Calculated properties

palladium telluride (PdTe) (space group P4<sub>2</sub>/mmc, No. 131) by rev-vdW-DF2 -> cell volume 112.8 Å³, number of atoms in the cell 4
intermetallic Au<sub>6</sub>Cu<sub>2</sub>Zn (space group Fmmm, No. 69) by r2SCAN+rVV10 -> cell volume V 558.5 Å³, number of formula units Z 4
BaBiO3 (space group Pm-3m) by LAK -> cell volume (Z = 1) 85.88 Å³
intermetallic WAl (space group Fd-3m, No. 227) by AM05 -> cell volume (16 atoms) 236.4 Å³
C40 TaGe<sub>2</sub> by r²SCAN -> volume of the conventional unit cell (9 atoms) 144.3 Å³
tetragonal rutile VO<sub>2</sub> by GGA-PBEsol -> unit cell volume (Z = 2) 57.66 Å³, volume per atom 9.609 Å³
Y<sub>2</sub>S<sub>2</sub>Se (space group Immm, No. 71) by LDA -> cell volume V 257.0 Å³, number of atoms in the cell 10
CuAl2VN4 (space group I-42m) by r²SCAN -> cell volume 170.6 Å³, number of atoms in the cell 16
intermetallic ScHfCoNi (space group F-43m, No. 216) by r²SCAN -> unit cell volume 246.1 Å³, number of formula units Z 4
BaMnSTe (space group Pmm2) by PET-OMat-S (machine-learned potential) -> conventional cell volume 243.4 Å³, number of atoms in the cell 8
BAl2As3 (space group P3m1) by GGA-PBE -> unit cell volume (Z = 1) 122.5 Å³
lithium iodide (LiI<sub>3</sub>) (space group P4<sub>2</sub>/m, No. 84) by r2SCAN+D4 -> cell volume V 347.2 Å³, number of formula units Z 2, volume per atom 43.40 Å³
lanthanum platinum germanide (LaPt<sub>2</sub>Ge) (space group P6<sub>3</sub>/mmc, No. 194) by r2SCAN+rVV10 -> unit-cell volume (8 atoms) 164.9 Å³, volume per atom 20.61 Å³
Sr4V2AgO9 (space group Fmm2) by PBE+U -> volume of the unit cell (64 atoms) 901.8 Å³
V<sub>4</sub>IrCr<sub>3</sub>Ca<sub>8</sub>O<sub>24</sub> (space group P-1, No. 2) by r2SCAN+U -> unit cell volume (Z = 1) 428.8 Å³
ordered Cd<sub>0.2</sub>Mg<sub>0.8</sub>S<sub>0.8</sub>Te<sub>0.2</sub> (space group R3m, No. 160) by GGA-PBE -> unit cell volume (hexagonal axes) 763.8 Å³, number of atoms in the cell 30
barium gold selenide (BaAu<sub>2</sub>Se<sub>2</sub>) (space group I4/mmm, No. 139) by GGA-PBEsol -> cell volume (Z = 2) 233.6 Å³
Si<sub>7</sub>C<sub>5</sub>Ge<sub>2</sub> (space group R3m, No. 160) by rVV10 -> unit-cell volume (hexagonal axes, Z = 3) 588.7 Å³
Ca<sub>2</sub>O<sub>3</sub>H<sub>2</sub> (space group P-3m1, No. 164) by r²SCAN -> cell volume V 83.93 Å³, number of atoms in the cell 7
intermetallic Ru<sub>3</sub>Pt<sub>2</sub>CuAl<sub>2</sub> (space group P4/mmm, No. 123) by GGA-PBEsol -> cell volume (8 atoms) 108.8 Å³
magnesium mercury telluride (Mg<sub>3</sub>HgTe<sub>4</sub>) (space group P-43m, No. 215) by HSEsol -> cell volume 266.2 Å³, number of formula units Z 1
La<sub>6</sub>SbPO<sub>6</sub> (space group Cm, No. 8) by GGA-PBEsol -> unit cell volume 583.2 Å³, number of formula units Z 2, volume per atom 20.83 Å³
Bi2SbTe4 (space group Imma) by LDA -> unit cell volume 946.1 Å³, number of formula units Z 4
intermetallic Zr<sub>6</sub>CuBi<sub>2</sub> (space group P-62m, No. 189) by HSE -> volume of the unit cell 200.1 Å³, number of formula units Z 1, volume per atom 22.24 Å³
Se (space group P3<sub>1</sub>21, No. 152) by PBE+D3 -> cell volume (3 atoms) 76.22 Å³
intermetallic ZrOsCoGa (space group F-43m, No. 216) by LDA -> unit cell volume 226.5 Å³, number of formula units Z 4, volume per atom 14.16 Å³
tetragonal Ce-Pd-Al compound CePd₄Al₈ (space group I4/mmm, no. 139) by r²SCAN -> unit cell volume (Z = 2) 425.1 Å³
intermetallic HfAu<sub>2</sub>Al (space group Fm-3m, No. 225) by LDA -> unit cell volume (16 atoms) 273.9 Å³
Sr<sub>24</sub>Ge<sub>7</sub>O<sub>40</sub>C (space group I-4m2, No. 119) by r2SCANh -> volume of the conventional unit cell (Z = 2) 2085 Å³, volume per atom 14.48 Å³
zinc gold tin sulfide (ZnAu<sub>2</sub>SnS<sub>4</sub>) (space group I-42m, No. 121) by r²SCAN -> cell volume (Z = 2) 361.4 Å³, volume per atom 22.59 Å³
corderoite (Hg<sub>3</sub>S<sub>2</sub>Cl<sub>2</sub>) (space group I2<sub>1</sub>3, No. 199) by r²SCAN -> conventional cell volume (28 atoms) 741.2 Å³, volume per atom 26.47 Å³
YScTa2O8 (space group P2) by MACE-MPA-0+D3(BJ) (machine-learned potential) -> volume of the unit cell 147.9 Å³, number of atoms in the cell 12, volume per atom 12.33 Å³